DFT results

- AuTe2I (Pmma): r2SCAN+D4 unit cell volume (8 atoms) 250.2 Å³, volume per atom 31.27 Å³
- ZnCd3S2Te2 (R3m): HISS+SOC unit cell volume (hexagonal axes) 675.3 Å³, number of atoms in the cell 24
- lead(IV) sulfide (I4/mcm): r2SCAN unit cell volume (12 atoms) 285.7 Å³, volume per atom 23.80 Å³
- Cu4Sr3Ge4 (Immm): r2SCAN unit cell volume (22 atoms) 444.2 Å³
- HfTaB2 (Amm2): optB88-vdW unit cell volume 97.01 Å³, number of atoms in the cell 8
- 3R delafossite CuYO2: r2SCAN unit cell volume (hexagonal axes, Z = 3) 183.8 Å³
- SrGaSnH (P3m1): HSE06 unit cell volume 88.48 Å³, number of atoms in the cell 4
- CdPb4S5 (I4): LDA unit cell volume 484.1 Å³, number of formula units Z 2
- rock-salt titanium monocarbide (Fm-3m): PET-OMAD-S (machine-learned potential) unit cell volume (Z = 4) 79.14 Å³, volume per atom 9.892 Å³
- GaSbSe2Te (R3m): SevenNet-0+D3(BJ) (machine-learned potential) unit cell volume (hexagonal axes, 15 atoms) 382.4 Å³
- rock-salt lithium fluoride: r2SCAN0 unit cell volume 62.08 Å³, number of atoms in the cell 8
- Ti2SnSrSe6 (P4/mmm): PBE unit cell volume (Z = 1) 250.9 Å³
- chalcopyrite SnMgP2: r2SCAN+rVV10 unit cell volume 396.8 Å³, number of formula units Z 4
- zinc-blende beryllium telluride: WC unit cell volume (8 atoms) 177.4 Å³, volume per atom 22.18 Å³
- vanadium dioxide (I41/amd): PBEsol unit cell volume (Z = 4) 127.5 Å³
- SnPbCsBr5 (Fmmm): PET-MAD-S 1.6 (machine-learned potential) unit cell volume (64 atoms) 2275 Å³
- Cd4Se3Te (Cm): optB88-vdW unit cell volume (16 atoms) 507.5 Å³
- HfMgSb2 (R-3m): PET-OMAD-S (machine-learned potential) unit cell volume (hexagonal axes) 297.3 Å³, number of atoms in the cell 12, volume per atom 24.78 Å³
- Y3Rh2PtIn3 (P-62m): r2SCAN unit cell volume 192.5 Å³, number of formula units Z 1
- PtHf3S6Se2 (C2/m): rev-vdW-DF2 unit cell volume (Z = 2) 520.6 Å³
- Al3Cu3Ir2 (P3m1): PET-OMAD-S (machine-learned potential) unit cell volume 113.1 Å³, number of formula units Z 1
- Ga5PAs4 (I-4m2): r2SCAN unit cell volume 444.5 Å³, number of formula units Z 2
- PdCu2 (P-3m1): EAM (force field) unit cell volume 39.27 Å³, number of formula units Z 1, volume per atom 13.09 Å³
- KRhAsF (P4/mmm): r2SCAN unit cell volume (4 atoms) 88.92 Å³
- Zn2Cd3Se2Te3 (Imm2): PET-OMat-S (machine-learned potential) unit cell volume 617.2 Å³, number of formula units Z 2
- HoLiSe2 (R-3m): r2SCAN+rVV10 unit cell volume (hexagonal axes, 12 atoms) 269.4 Å³, volume per atom 22.45 Å³
- germanium monotelluride (Cmcm): r2SCAN+D4 unit cell volume 249.5 Å³, number of atoms in the cell 8, volume per atom 31.19 Å³
- IrRuVMg (F-43m): r2SCAN unit cell volume (Z = 4) 221.3 Å³
- YMg4La3 (P4/mmm): SevenNet-l3i5 (machine-learned potential) unit cell volume (Z = 1) 242.0 Å³, volume per atom 30.25 Å³
- distrontium iridium tetroxide (I41/acd): r2SCAN+rVV10 unit cell volume 768.9 Å³, number of formula units Z 8
- Zr3HfSe8 (R-3m): r2SCAN unit cell volume (hexagonal axes) 806.3 Å³, number of formula units Z 3
- AuInHfO5 (P212121): r2SCAN unit cell volume (Z = 4) 436.8 Å³, volume per atom 13.65 Å³